## Bi$_4$AuPd$_{15}$ (P4/mmm)
r2SCAN meta-GGA results
Im ε$_{inter}$ at ħω = 0.5 eV: 62
Im ε$_{inter}$ at ħω = 0.75 eV: 55
Im ε$_{inter}$ at ħω = 1 eV: 53
Im ε$_{inter}$ at ħω = 1.25 eV: 44
Im ε$_{inter}$ at ħω = 1.5 eV: 39
Im ε$_{inter}$ at ħω = 2 eV: 34

## TiHfGe$_4$ (Amm2)
r2SCAN meta-GGA results
ΔE$_f$: -0.44 eV atom⁻¹

## La2RhAu3 (Pmm2)
r2SCAN meta-GGA results
unscreened plasma energy of the conduction electrons: 3.23 eV
minimum Drude plasma frequency over polarization directions: 2.61 eV
lowest bulk plasmon energy: 10.82 eV
α$_s$ (opaque sample): 45 %
T$_{vis}$ of a 10 nm film: 29 %
energy width ΔE of the hyperbolic window: 0.00 eV

## SrBaSi$_4$ (C222$_1$)
DFT-LDA results
energy of mixing ΔE$_{mix}$ (reference states: BaSi$_2$ and SrSi$_2$, both in space group P4332): 1.930 meV/atom